| formula | functional | remark | result |
|---|---|---|---|
| F-43m LiAlGe(110) on Pca21 HfO2(110) | r2SCAN+rVV10 | - | work of separation 1.39 J/m²; shortest distance across 1.79 Å; interface dipole 1.10 eV |
| film of Al3Sc(111) on rock salt-structured ZrC(001) | r2SCAN+rVV10 | - | work of separation 2.09 J/m²; work of adhesion (at most twice the metal's surface energy) 2.09 J/m²; contact angle 67 degrees; spacing 2.44 Å |
| hexagonal Hf(10-10) on a 4H SiC(10-10) substrate | r2SCAN+rVV10 | this method failed a lab check: work of separation | work of separation 4.37 J/m² |
| P-3m1 PtSe2(0001) on F-43m GaAs(110) | r2SCAN+rVV10 | this method failed a lab check: work of separation | work of separation 0.26 J/m² |
| orthorhombic CsO(011) on a cubic SiGe(110) substrate | r2SCAN+rVV10 | - | work of separation 0.44 J/m²; shortest distance across 3.76 Å; interface dipole -3.30 eV |
| tetragonal Cr5B3(101) on an orthorhombic NbB(010) substrate | r2SCAN+rVV10 | - | work of separation 5.26 J/m²; shortest distance across 1.83 Å; contact potential 0.74 eV |
| cubic CdS(100) on a tetragonal MgSiAs2(001) substrate, lattice match 2 | r2SCAN+rVV10 | - | work of separation 2.18 J/m²; shortest distance across 2.23 Å; interface dipole 1.11 eV |
| I-42m Ag2ZnSnS4(001) on Ibam SiS2(010) | r2SCAN+rVV10 | - | work of separation 0.325 J/m²; shortest distance across 2.97 Å; interface dipole 0.625 eV |
| cubic LiTl(111) on a rhombohedral Ga2O3(0001) substrate | r2SCAN+rVV10 | this method failed a lab check: work of separation | work of separation 2.09 J/m² |
| cubic GaSb(110) on a monoclinic AlNbO4(110) substrate | r2SCAN+rVV10 | - | work of separation 0.532 J/m²; shortest distance across 2.01 Å; interface dipole 0.212 eV |
| Pm-3m ZrRh3(111) on Fm-3m LaSb(100) | r2SCAN+rVV10 | - | work of separation 2.54 J/m²; shortest distance across 2.58 Å; contact potential 0.678 eV |
| tetragonal Cs2HgO2(110) on a monoclinic AlNbO4(20-1) substrate | r2SCAN+rVV10 | - | work of separation 0.884 J/m²; shortest distance across 2.01 Å; interface dipole -1.44 eV |
| cubic Lu2O3(110) on a monoclinic ScTaO4(110) substrate | r2SCAN+rVV10 | - | work of separation 2.90 J/m²; shortest distance across 1.98 Å; interface dipole -1.57 eV |
| film of V(110) on TiO2(101) (anatase type) | r2SCAN+rVV10 | this method failed a lab check: a work of adhesion's change between two substrates | work of separation 2.68 J/m²; work of adhesion (at most twice the metal's surface energy) 2.68 J/m²; contact angle 95 degrees |
| tetragonal AlInP2(100) [zincblende (110)] on an orthorhombic ScAlN2(110) [wurtzite (10-10)] substrate | r2SCAN+rVV10 | - | work of separation 1.40 J/m²; shortest distance across 1.76 Å; interface dipole 2.22 eV |
| cubic PtAl(100) on a cubic ZrN(100) substrate | r2SCAN+rVV10 | - | work of separation 1.98 J/m²; shortest distance across 2.24 Å; contact potential 2.40 eV |
| hexagonal La(0001) on a cubic CaTe(100) substrate | r2SCAN+rVV10 | this method failed a lab check: work of separation | work of separation 0.89 J/m² |
| rhombohedral Bi3Se4(0001) on a cubic SiGe(110) substrate | r2SCAN+rVV10 | this method failed a lab check: work of separation | work of separation 1.40 J/m² |
| Fm-3m Au(100) on C2/c Y2GeO5(10-1) | r2SCAN+rVV10 | this method failed a lab check: work of separation | work of separation 0.738 J/m² |
| InSe(0001) [P6_3/mmc] on a cubic GeTe(111) substrate | r2SCAN+rVV10 | - | work of separation 0.36 J/m²; shortest distance across 3.29 Å; interface dipole 0.12 eV |
| Cmcm NbB(010) on C2/c BiVO4(010) | r2SCAN+rVV10 | this method failed a lab check: work of separation | work of separation 3.18 J/m² |
| P-62m TaN(10-11) on Fd-3m HfMo2(100) | r2SCAN+rVV10 | - | work of separation 4.22 J/m²; shortest distance across 2.03 Å; contact potential 0.38 eV |
| cubic Cu(100) on a cubic Cu3NbS4(100) substrate, lattice match 2 | r2SCAN+rVV10 | this method failed a lab check: work of separation | work of separation 1.09 J/m² |
| film of Ni(001) on N-terminated TaN(10−12) (tungsten carbide type) | r2SCAN+rVV10 | - | work of separation 2.91 J/m²; work of adhesion (at most twice the metal's surface energy) 2.91 J/m²; contact angle 90 degrees; spacing 1.46 Å |
| Pm-3m SrTiO3(100) on F-43m AlAs(100), fit 2 | r2SCAN+rVV10 | - | work of separation 1.82 J/m²; shortest distance across 1.82 Å; interface dipole -1.49 eV |
| tetragonal FePt(101) on a cubic YIr2(111) substrate | r2SCAN+rVV10 | - | work of separation 3.80 J/m²; shortest distance across 2.54 Å; contact potential 1.40 eV |
| tetragonal CuInS2(101) on an orthorhombic Gd3NbO7(111) substrate | r2SCAN+rVV10 | - | work of separation 1.45 J/m²; shortest distance across 2.07 Å; interface dipole 2.02 eV |
| P63/mmc Ti3Al(0001) on P-3m1 CaI2(0001) | r2SCAN+rVV10 | this method failed a lab check: work of separation | work of separation 0.63 J/m² |
| tetragonal MoSi2(110) on a cubic K2S(111) substrate | r2SCAN+rVV10 | this method failed a lab check: work of separation | work of separation 0.34 J/m² |
| cubic BaSe(100) on a tetragonal SnF4(001) substrate | r2SCAN+rVV10 | - | work of separation 0.38 J/m²; shortest distance across 2.67 Å; interface dipole -2.46 eV |
| trigonal MgBr2(0001) on a cubic InSb(110) substrate | r2SCAN+rVV10 | - | work of separation 0.137 J/m²; shortest distance across 3.66 Å; interface dipole -0.114 eV |
| tetragonal CdZnTe2(001) [zincblende (100)] on a cubic Ge(100) substrate | r2SCAN+rVV10 | - | work of separation 0.90 J/m²; shortest distance across 2.38 Å; interface dipole -0.23 eV |